Computed values

Calculations on Fe3Rh4In (I4/mmm) with DFT-r2SCAN yield a maximum local moment m_max of 3.44 μ_B, a μ0M of 1.38 T, an unsigned degree of spin polarisation at EF of 73 % and an energy advantage of parallel spin alignment over the best alternative arrangement of 31 meV per magnetic atom.
With DFT-r2SCAN, we obtain for Ti2Fe3Al (Cmcm) a maximum local moment m_max of 2.32 μ_B, a μ0M of 0.53 T and an unsigned degree of spin polarisation at EF of 22 %.
With DFT-r2SCAN, we obtain for FeCoAg2 (P4mm) (remark: the magnetic order is undecided) a maximum local moment m_max of 3.13 μ_B, a μ0M of 0.00 T, an unsigned degree of spin polarisation at EF of 0.00 % and an energy advantage of parallel spin alignment over the best alternative arrangement of -3 meV per magnetic atom.
Calculations on SrIr2O7 (Imma) with DFT-r2SCAN yield a maximum local moment m_max of 0.67 μ_B, a μ0M of 0.17 T, an unsigned degree of spin polarisation at EF of 3 % and an energy advantage of parallel spin alignment over the best alternative arrangement of 20 meV per magnetic atom.
With DFT-r2SCAN, we obtain for MgMnF6 (R-3) (remark: the magnetic order is undecided) a maximum local moment m_max of 2.42 μ_B, a μ0M of 0.37 T and an energy advantage of parallel spin alignment over the best alternative arrangement of 0.0 meV per magnetic atom.
Calculations on Ag7Zn(P2O7)4 (C2) with DFT-HSE06 (remark: the magnetic order is undecided) yield a maximum local moment m_max of 0.56 μ_B, a μ0M of 0.02 T and an energy advantage of parallel spin alignment over the best alternative arrangement of -32 meV per magnetic atom.
Calculations on Cr2Mo2N3 (P63/mmc) with DFT-r2SCAN yield a maximum local moment m_max of 2.16 μ_B, a μ0M of 0.00 T, an unsigned degree of spin polarisation at EF of 0.00 % and an energy advantage of parallel spin alignment over the best alternative arrangement of -333 meV per magnetic atom.
Calculations on TiNb3Se6 (P6322) with r²SCAN+rVV10 (remark: the magnetic order is undecided) yield a maximum local moment m_max of 0.83 μ_B, a μ0M of 0.06 T, an unsigned degree of spin polarisation at EF of 76 % and an energy advantage of parallel spin alignment over the best alternative arrangement of 2 meV per magnetic atom.
With r²SCAN+rVV10, we obtain for Ti3Fe5ZnSn3 (P3m1) a maximum local moment m_max of 2.08 μ_B, a μ0M of 0.00 T and an unsigned degree of spin polarisation at EF of 0.00 %.
With DFT-r2SCAN, we obtain for K2Ta15O32 (R-3) a maximum local moment m_max of 0.06 μ_B, a μ0M of 0.02 T, an unsigned degree of spin polarisation at EF of 99 % and an energy advantage of parallel spin alignment over the best alternative arrangement of 9 meV per magnetic atom.
With DFT-r2SCAN, we obtain for VPd5 (P4/mmm) a maximum local moment m_max of 1.62 μ_B, a μ0M of 0.00 T, an unsigned degree of spin polarisation at EF of 0.00 % and an energy advantage of parallel spin alignment over the best alternative arrangement of -52 meV per magnetic atom.
Calculations on Nb4Fe2N (Fd-3m) with DFT-r2SCAN yield a maximum local moment m_max of 2.53 μ_B, a μ0M of 0.56 T, an unsigned degree of spin polarisation at EF of 49 % and an energy advantage of parallel spin alignment over the best alternative arrangement of 66 meV per magnetic atom.
Calculations on Mg3Fe12Ni8B6 (Fm-3m) with DFT-r2SCAN yield a maximum local moment m_max of 2.70 μ_B, a μ0M of 1.31 T, an unsigned degree of spin polarisation at EF of 57 % and an energy advantage of parallel spin alignment over the best alternative arrangement of 71 meV per magnetic atom.
Calculations on FeIr8 (I4/mmm) with DFT-r2SCAN yield a maximum local moment m_max of 3.07 μ_B, a μ0M of 0.17 T, an unsigned degree of spin polarisation at EF of 17 % and an energy advantage of parallel spin alignment over the best alternative arrangement of 103 meV per magnetic atom.
With r²SCAN+rVV10, we obtain for Ba2La3NdCu2O10 (Amm2) (remark: 4f moments left out; the magnetic order is undecided) a maximum local moment m_max of 0.61 μ_B, a μ0M of 0.09 T and an energy advantage of parallel spin alignment over the best alternative arrangement of 0.0 meV per magnetic atom.
Calculations on Zn3AlCrN4 (P1) with DFT-r2SCAN (remark: the magnetic order is undecided) yield a maximum local moment m_max of 1.75 μ_B, a μ0M of 0.14 T, an unsigned degree of spin polarisation at EF of 15 % and an energy advantage of parallel spin alignment over the best alternative arrangement of 0.0 meV per magnetic atom.
Calculations on ZrCoRhIn (F-43m) with DFT-r2SCAN yield a maximum local moment m_max of 1.57 μ_B, a μ0M of 0.00 T, an unsigned degree of spin polarisation at EF of 0.00 % and an energy advantage of parallel spin alignment over the best alternative arrangement of -61 meV per magnetic atom.
Calculations on GdNi2Sn2 (P4/nmm) with DFT-r2SCAN yield a maximum local moment m_max of 7.13 μ_B, a μ0M of 0.00 T, an unsigned degree of spin polarisation at EF of 0.00 % and an energy advantage of parallel spin alignment over the best alternative arrangement of -6 meV per magnetic atom.
With DFT-r2SCAN, we obtain for Co5Ni7 (P4/mmm) a maximum local moment m_max of 2.02 μ_B, a μ0M of 1.32 T, an unsigned degree of spin polarisation at EF of 68 % and an energy advantage of parallel spin alignment over the best alternative arrangement of 50 meV per magnetic atom.
With r²SCAN+U+rVV10, we obtain for Rb6Mn2ZrO2F10 (I4/mmm) a maximum local moment m_max of 4.21 μ_B, a μ0M of 0.00 T and an energy advantage of parallel spin alignment over the best alternative arrangement of -25 meV per magnetic atom.
With r²SCAN+U, we obtain for Ni2HfO5 (R32) a maximum local moment m_max of 1.83 μ_B, a μ0M of 0.00 T and an energy advantage of parallel spin alignment over the best alternative arrangement of -87 meV per magnetic atom.
With r²SCAN+U, we obtain for Cu3MgAs4O14 (P1) (remark: the magnetic order is undecided) a maximum local moment m_max of 0.76 μ_B, a μ0M of 0.04 T and an energy advantage of parallel spin alignment over the best alternative arrangement of -10 meV per magnetic atom.
Calculations on ScVN2 (Fd-3m) with DFT-PBEsol (remark: the magnetic order is undecided) yield a maximum local moment m_max of 0.25 μ_B, a μ0M of 0.00 T, an unsigned degree of spin polarisation at EF of 0.00 % and an energy advantage of parallel spin alignment over the best alternative arrangement of 0.0 meV per magnetic atom.
Calculations on Cr3CoNiGeC (F-43m) with DFT-r2SCAN yield a maximum local moment m_max of 2.15 μ_B, a μ0M of 0.16 T, an unsigned degree of spin polarisation at EF of 10 % and an energy advantage of parallel spin alignment over the best alternative arrangement of -78 meV per magnetic atom.